Simulation summary

Crystal; Space group; Functional; Colour CIELAB (L*); Colour CIELAB (a*); Colour CIELAB (b*); Colour CIELAB (C*)
LaAu2As2; Cmcm; r2SCAN; 76; 3; 1; 3
La₂AgIn; #123; r2SCAN; 80; 2; 1; 3
Zr₆Ni₁₆Al₇; #225; r2SCAN; 81; 2; 2; 3
LaNiAs; P-6m2; r2SCAN; 72; 1; 5; 5
BaCu₃Sb₂; #12; r2SCAN; 71; 3; -2; 4
BaMn2C2; I4/mmm; r2SCAN; 69; 4; 6; 7
Fe₂RhCu; #123; r2SCAN; 83; 2; 5; 5
Ca₂Zn₃Ga₅; #115; r2SCAN; 82; 1; 1; 1
NiRhB; C2/m; r2SCAN; 78; 1; 6; 6
La₂Pd₃CuSi₄; #115; r2SCAN; 74; 3; 5; 6
AlTa₆C₃S₆; #12; r2SCAN; 64; 0.00; -4; 4
SrHf4Se8; R-3m; r²SCAN+rVV10; 63; -10; -3; 10
Ba₃Sn₂Ge₂; #71; r2SCAN; 69; -4; -8; 9
LaAc₂ThP₄; #10; r²SCAN+rVV10; 63; 0.00; 3; 3
LaY₂Mg₃Ir₂Pd; #38; r2SCAN; 79; 2; -1; 2
Ti₃TaRh; #12; r2SCAN; 81; 1; 5; 5
ordered Hf₀.₅Ti₁.₅As; #107; r2SCAN; 76; 1; 5; 5
Fe₂Co₂Al; #166; r2SCAN; 78; 2; 5; 5
Ni₇Rh; #225; r2SCAN; 87; -1; -2; 2
V2Ni6Cu; P42/mnm; r2SCAN; 86; -2; -1; 3
Sr₂CaGa₂; #166; r2SCAN; 76; 1; 3; 3
Mg₂ZrIr₂; #65; r2SCAN; 82; -4; 12; 13
Zr₇In₃N₂; #65; r2SCAN; 77; 1; -4; 4
Ca2La2Sb2N; I4/mmm; r²SCAN+rVV10; 65; -3; -2; 4
Ti₄VCo₃; #47; r2SCAN; 77; 1; -2; 2
Ni₂RhCu; #123; r2SCAN; 88; 1; 4; 4
La₂Pd₃Ge₄Si; #115; r2SCAN; 78; 0.00; 3; 3
Zr₂Zn₃Ga₃; #47; r2SCAN; 78; -3; -3; 4
PtCu2; C2/m; r2SCAN; 83; 0.00; 5; 5
Sc₃Ir₂Si₄; #12; r2SCAN; 75; 0.00; 2; 2
BaRhCu₂; #160; r2SCAN; 77; -2; 1; 2
Mg₂In₆Bi; #12; r2SCAN; 95; 0.00; 0.00; 0.00